Li<sub>4</sub>Ca(BO<sub>3</sub>)<sub>2</sub> (Pnnm, No. 58) by G0W0 from r2SCAN → theoretical excess of the least direct gap over the band gap by G0W0, before the exciton 0.00 eV
Nb3NiO8 (Cm) by DFT-LDA → magnetic moment 0.15 μB/atom
Bi4SnTe7 (P-3m1), electrons by HSE06 with spin–orbit coupling → Seebeck coefficient at 300 K (doping 1e+18 per cm³) 34 μV/K, Seebeck coefficient at 300 K (doping 1e+19 per cm³) -114 μV/K, Seebeck coefficient at 300 K (doping 1e+20 per cm³) -56 μV/K
YFe<sub>2</sub>Al<sub>10</sub> (Cmcm, No. 63), isolated Co impurity by r2SCAN meta-GGA (remark: it replaces Fe; with a chemical potential of -1.04 eV for the replaced atom) → heat of solution from its element -1.63 eV
defect chalcopyrite zinc selenogallate, selenium vacancy (V<sub>Se</sub>) by r2SCAN with HSE06 band edges → zero phonon line (electron capture at charge +2) 1.30 eV, relaxation energy (electron capture at charge +2) 0.91 eV, mean phonon energy (electron capture at charge +2) 10 meV, lower bound on the Huang Rhys factor (electron capture at charge +2) 92.0, classical barrier to nonradiative capture (electron capture at charge +2) 0.04 eV
full-Heusler ScPd<sub>2</sub>Sn by r2SCAN meta-GGA → mean on site force constant (Sc) 109 N/m, mean on site force constant (Pd) 52 N/m, mean on site force constant (Sn) 122 N/m
Cs3Cu8Se6 (C2/m) by r2SCAN meta-GGA → absorption of a small sphere in water (400 to 700 nm) 6.9 μm²/μm³, absorption of a small sphere in water (700 to 1350 nm) 2.2 μm²/μm³
rock-salt silver monoiodide by r2SCAN meta-GGA → mean electronic relative permittivity 6.459, long-wavelength refractive index (mean over directions) 2.541, birefringence (extraordinary less ordinary index) 0.000 [experiment: AgI (P63mc): refractive index = 2.22 (printed as n_e); AgI (iodyrite, P63mc): size of the birefringence = 0.01 (single crystal, at 589 nm); AgI (phase not stated): electronic permittivity = 4.9]
V<sub>3</sub>AsO<sub>9</sub> (Cc, No. 9) by r2SCAN meta-GGA → electron density of states mass 2.3 m_e, effective density of conduction states at 300 K 8.9e+19 per cm³, distance to the next conduction band 0.16 eV, hole mass 3.8 m_e, hole density of states mass 6.3 m_e, effective density of valence states at 300 K 4e+20 per cm³
Bi<sub>2</sub>Te<sub>2</sub>S(100) (Pnma, No. 62) by r2SCAN+rVV10 → surface energy 0.25 J/m2
Y3Co7Cu2 (R-3m) by r2SCAN meta-GGA → formation energy -0.11 eV/atom
BaV2(P2O7)2 (C2/c) by r2SCAN+U → hole mass (at 3° from c) 5.5 m_e, hole mass (at 3° from the normal to the bc plane) 38 m_e